Calculations on MgPd3Au2 in Cmmm with r²SCAN yield a real part of the dielectric constant at a wavelength of 633 nm of -5.1 and an imaginary part of the dielectric function at 633 nm of 18.

With r²SCAN, we obtain for La2Ir3AuGe4 in P-4m2 a real part of the dielectric constant at a wavelength of 633 nm of -2.0 and an imaginary part of the dielectric function at 633 nm of 11.

With r²SCAN, we obtain for BaCaIr2N2 (barium calcium iridium nitride) in P-4m2 a real part of the dielectric constant at a wavelength of 633 nm of -1.8 and an imaginary part of the dielectric function at 633 nm of 4.6.

With r²SCAN, we obtain for La2Co intermetallic in C2/m a real part of the dielectric constant at a wavelength of 633 nm of 0.27 and an imaginary part of the dielectric function at 633 nm of 25.

Calculations on MgPtAgIn intermetallic in F-43m with r²SCAN yield a real part of the dielectric constant at a wavelength of 633 nm of -7.5 and an imaginary part of the dielectric function at 633 nm of 4.6.

With r²SCAN, we obtain for ZrFe4Zn8 intermetallic in I4/mmm a real part of the dielectric constant at a wavelength of 633 nm of 1.4 and an imaginary part of the dielectric function at 633 nm of 21.

Calculations on Ca2RuZn6 in P-3m1 with r²SCAN yield a real part of the dielectric constant at a wavelength of 633 nm of -9.4 and an imaginary part of the dielectric function at 633 nm of 22.

With r²SCAN, we obtain for EuNiIn2 intermetallic in Cmcm a real part of the dielectric constant at a wavelength of 633 nm of 1.7 and an imaginary part of the dielectric function at 633 nm of 17.

With r²SCAN, we obtain for SrPd2P2 (strontium palladium phosphide) in I4/mmm a real part of the dielectric constant at a wavelength of 633 nm of 2.2 and an imaginary part of the dielectric function at 633 nm of 13.

With r²SCAN, we obtain for BaSr2Al2Sn2 in Immm a real part of the dielectric constant at a wavelength of 633 nm of 11 and an imaginary part of the dielectric function at 633 nm of 16.

Calculations on Mg4Rh2SnGe (magnesium rhodium tin germanide) in P-6m2 with r²SCAN yield a real part of the dielectric constant at a wavelength of 633 nm of -1.9 and an imaginary part of the dielectric function at 633 nm of 15.

With r²SCAN, we obtain for Sr2AgAu6Ga intermetallic in C2/m a real part of the dielectric constant at a wavelength of 633 nm of -8.7 and an imaginary part of the dielectric function at 633 nm of 17.